DFT results

r2SCAN gives TaVW2 in Fm-3m an unscreened Drude ħω_p of 7.61 eV, a lowest plasmon excitation energy of 15.43 eV, a solar absorptance at zero transmittance of 35 %, a visible light transmission (VLT) through a 10 nm film of 18 % and an interband ε2 averaged over 800–2500 nm of 24.
r2SCAN gives intermetallic ScIr2Ga in P4/mmm an unscreened Drude ħω_p of 3.68 eV, a smallest principal value of unscreened ħω_p of 0.99 eV, a lowest plasmon excitation energy of 13.52 eV, a solar absorptance at zero transmittance of 47 %, a visible light transmission (VLT) through a 10 nm film of 19 % and a width of the energy range where the principal components of Re ε differ in sign of 0.21 eV.
r2SCAN gives intermetallic HfRhSn in F-43m an unscreened Drude ħω_p of 3.86 eV, a lowest plasmon excitation energy of 1.18 eV, an optical transparency window width ΔE above the plasmon of 0.00 eV, a solar absorptance at zero transmittance of 56 %, a visible light transmission (VLT) through a 10 nm film of 29 % and an interband ε2 averaged over 800–2500 nm of 6.3.
r²SCAN+rVV10 gives NbTeSe in R3m an unscreened Drude ħω_p of 1.61 eV, a smallest principal value of unscreened ħω_p of 0.37 eV, a lowest plasmon excitation energy of 7.49 eV, an interband threshold energy Eib of 0.75 eV, a solar absorptance at zero transmittance of 63 % and a visible light transmission (VLT) through a 10 nm film of 41 %.
r2SCAN gives intermetallic RuAl4 in Cm an unscreened Drude ħω_p of 2.93 eV, a smallest principal value of unscreened ħω_p of 2.69 eV, a lowest plasmon excitation energy of 18.54 eV, a solar absorptance at zero transmittance of 47 %, a visible light transmission (VLT) through a 10 nm film of 21 % and a width of the energy range where the principal components of Re ε differ in sign of 0.00 eV.
r²SCAN+rVV10 predicts that Cs2KAg2Br7 in I4/mmm has an unscreened Drude ħω_p of 2.32 eV, a smallest principal value of unscreened ħω_p of 0.22 eV, a lowest plasmon excitation energy of 1.61 eV, an optical transparency window width ΔE above the plasmon of 0.00 eV, a localised surface plasmon Q factor (−ε1/ε2) for 633 nm light of 0.05 and a solar absorptance at zero transmittance of 69 %.
r2SCAN predicts that La2Ir2AsPO2 in P4mm has an unscreened Drude ħω_p of 3.18 eV, a smallest principal value of unscreened ħω_p of 0.67 eV, a lowest plasmon excitation energy of 4.35 eV, an optical transparency window width ΔE above the plasmon of 0.00 eV, a solar absorptance at zero transmittance of 64 % and a visible light transmission (VLT) through a 10 nm film of 46 %.
r2SCAN gives intermetallic V2CrMn in F-43m an unscreened Drude ħω_p of 4.86 eV, a lowest plasmon excitation energy of 10.05 eV, a solar absorptance at zero transmittance of 42 %, a visible light transmission (VLT) through a 10 nm film of 14 % and an interband ε2 averaged over 800–2500 nm of 29.
r2SCAN gives intermetallic TaNb14W in Cmmm an unscreened Drude ħω_p of 7.34 eV, a smallest principal value of unscreened ħω_p of 6.85 eV, a lowest plasmon excitation energy of 11.01 eV, a localised surface plasmon Q factor (−ε1/ε2) for 633 nm light of 0.09, a solar absorptance at zero transmittance of 31 % and a visible light transmission (VLT) through a 10 nm film of 22 %.
r2SCAN gives CaAu6Sb2 in C2/m an unscreened Drude ħω_p of 4.21 eV, a smallest principal value of unscreened ħω_p of 3.50 eV, a lowest plasmon excitation energy of 11.04 eV, a localised surface plasmon Q factor (−ε1/ε2) for 633 nm light of 0.27, a solar absorptance at zero transmittance of 39 % and a visible light transmission (VLT) through a 10 nm film of 24 %.
r²SCAN+rVV10 predicts that Sr2CaZn2Ge2 (strontium calcium zinc germanide) in R-3m has an unscreened Drude ħω_p of 1.73 eV, a smallest principal value of unscreened ħω_p of 1.44 eV, a lowest plasmon excitation energy of 11.30 eV, a solar absorptance at zero transmittance of 54 %, a visible light transmission (VLT) through a 10 nm film of 23 % and a width of the energy range where the principal components of Re ε differ in sign of 0.00 eV.
r2SCAN gives Ca5Si4 in C2/m an unscreened Drude ħω_p of 1.70 eV, a smallest principal value of unscreened ħω_p of 1.06 eV, a lowest plasmon excitation energy of 13.22 eV, a solar absorptance at zero transmittance of 59 %, a visible light transmission (VLT) through a 10 nm film of 26 % and a width of the energy range where the principal components of Re ε differ in sign of 0.00 eV.